CaLa₂Rh₄Sn₃ (space group P4̄m2, tetragonal) was studied in DFT (r2SCAN), where its abs(CQ) for La equals 29.3 MHz and its highest La NQR frequency equals 5.95 MHz.

Sr3Zn3In (space group Cmcm) was studied in DFT (r2SCAN), where its L* equals 83, its color coordinate a* equals 2, its yellowness (b*) equals 4 and its CIELAB chroma C* equals 5.

a film of a-SrTiO₃ on AlGaAs₂ was studied in r2SCAN with hybrid band edges (remark: a learned potential made the glass; this method failed its lab check), where its conduction-band edge of SrTiO₃ above that of AlGaAs₂ equals 1.017 eV and its valence-band edge of AlGaAs₂ above that of SrTiO₃ equals 2.995 eV.

Mercury on the indium site (HgIn) (site 2 of 3) in In₃Al₅P₆As₂ (space group Pm, monoclinic) (1 of 6 replaced) was studied in DFT-LDA (remark: doubtful: it includes the strain energy of another functional's geometry), where its substitution energy E_sub equals 1.38 eV.